Computed values

Within r²SCAN, the (101) face of YbPdAl (Pnma) (top layer YbPd, then Yb) is found to have a directionally averaged tensile surface stress of 1.1 N/m.
Within r2SCAN + spin-orbit coupling, free holes in CdC6O4Cl2·3H2O (C2/c) (remark: The undoped crystal's own electrons and holes change the coefficient by 10 μV/K or more up to 10¹⁸ per cm³ at 900 K, and the second set's often at heavier doping and lower temperature too. Those values hang on the gap, and on giving electrons and holes the same relaxation time. r2SCAN usually makes a gap too narrow. HSE06 gives these bands a gap of 2.11 eV; The holes are so heavy that they may hop rather than move in bands, which the calculation assumes) is found to have a thermopower at 900 K for a doping level of 1e+18 cm⁻³ of 719 μV/K, a thermopower at 900 K for a doping level of 1e+19 cm⁻³ of 571 μV/K, a thermopower at 900 K for a doping level of 1e+20 cm⁻³ of 373 μV/K and a thermopower at 900 K for a doping level of 1e+21 cm⁻³ of 168 μV/K.
In experiments on Ni on ZrO2 (cubic), the Schottky barrier for electrons is 2.04 eV (single crystal, (001) face, yttria-stabilised, about 0.5 monolayer Al at interface, from gap 5.80 eV minus hole barrier, XPS). Ni(111) on baddeleyite-type ZrO2(111) was studied in r2SCAN+rVV10 with HSE06 band edges, where its n-SBH equals 1.53 eV.
PtIn (P63/mmc) was studied in r²SCAN, where its reflectivity at 450 nm equals 47 %, its reflectivity at 550 nm equals 53 %, its reflectivity at 633 nm equals 57 % and its reflectivity at 650 nm equals 58 %.
Within r²SCAN, dittmarite-type KH2CoPO5 is found to have a maximum local spin moment of 2.656 μ_B.
Within PBEsol, Cd4HgZnS6 (P3m1) is found to have a compression modulus of 63 GPa.
Ca2MgIr3Ga4 (P-4m2) was studied in r²SCAN, where its electronic DOS at the Fermi energy equals 0.44 per eV per atom.
Within r²SCAN, ordered Zr1.5Ti0.5Sn (Ibam) is found to have a nearest-neighbour spacing d(Ti–Ti) of 2.89 Å, a nearest-neighbour spacing d(Zr–Zr) of 2.89 Å, a shortest Ti–Sn distance of 2.93 Å and a shortest Zr–Sn distance of 2.95 Å.
A substitutional Sb impurity at the La site (Sb_{La}) in amorphous La2O3 was studied in HSE06 (remark: this method missed its lab check; a learned potential made the glass), where its SD of vertical charge transition level from E_VBM across defect sites (q: +1 → +2) equals 0.63 eV, its SD of vertical charge transition level from E_VBM across defect sites (q: +1 → 0) equals 0.43 eV, its SD of vertical charge transition level from E_VBM across defect sites (q: 0 → +1) equals 0.24 eV and its SD of vertical charge transition level from E_VBM across defect sites (q: -1 → 0) equals 0.69 eV.
Within r²SCAN, BaSrSi (Pnma) is found to have a formation energy from the elements of -0.41 eV atom⁻¹.
BaRu2Ga9 (P6/mmm) was studied in r²SCAN, where its ħω_p equals 3.68 eV, its root-mean-square Fermi velocity equals 5.39 ×10⁵ m/s, its ρ·λ equals 21.9 ×10⁻¹⁶ Ω m², its min. plasma freq. equals 3.38 eV, its maximum plasma frequency equals 4.21 eV and its ρλ product along the best axis equals 15.9 ×10⁻¹⁶ Ω m².
ZrNi4As2 (P42/mnm) was studied in r²SCAN, where its spin-wave bandwidth equals 118 meV.